Task: estimate the rVV10 result for VW3S5Se3 (P3m1, trigonal).
Answer: average DOS within approximately ±0.4 eV of the Fermi level 0.173 states/eV per atom, spin polarisation of the electronic states near the Fermi level -24.72 % and highest spin moment of any atom 0.791 μB

Q: What does DFT-PBEsol give for AlIrCeH2 (P63/mmc, hexagonal)?
A: The average DOS within approximately ±0.4 eV of the Fermi level is 1.455 states/eV per atom, the spin polarisation of the electronic states near the Fermi level is 33.72 % and the highest spin moment of any atom is 0.398 μB.

Q: What does DFT-HSE06 give for HfZrTi4 (Immm)?
A: The average DOS within approximately ±0.4 eV of the Fermi level is 0.666 states/eV per atom.

Q: What does DFT-HSE06 give for Hf-site La (La_Hf) in Ni2HfSi2 (I4/mmm, tetragonal) (1-in-5 replacement)?
A: The average DOS within approximately ±0.4 eV of the Fermi level is 0.372 states/eV per atom.

Task: estimate the DFT-r2SCAN result for TiHf3Zr2O2 (Imm2, orthorhombic).
Answer: average DOS within approximately ±0.4 eV of the Fermi level 0.472 states/eV per atom, highest Gamma-point phonon wavenumber of the calculated cell 533.1 1/cm and ZrTi2O–ZrHf2O mixing energy (Cmmm endmembers as reference) 10.31 meV/atom

Q: What does DFT-PBEsol give for IrGe4 (P3121, trigonal) (biaxially strained by -1.5% in the (0001) plane)?
A: The average DOS within approximately ±0.4 eV of the Fermi level is 0.253 states/eV per atom, the strain energy is 5.934 meV/atom and the average in-plane stress (σ_xx + σ_yy)/2 (tensile > 0) is -3.607 GPa.

Task: estimate the r2SCAN+D3(BJ) result for YIrAgAl5 (C2/m).
Answer: average DOS within approximately ±0.4 eV of the Fermi level 0.308 states/eV per atom

Q: What does DFT-PBEsol give for Ir3Fe (Pm-3m, cubic) (under uniaxial strain of +1.6% in the [001] direction)?
A: The average DOS within approximately ±0.4 eV of the Fermi level is 1.102 states/eV per atom, the highest spin moment of any atom is 2.277 μB, the atomic orbital magnetic moment (most magnetic element) is 0.115 μB, the strain energy is 3.645 meV/atom and the uniaxial stress (tension positive) is 5.490 GPa.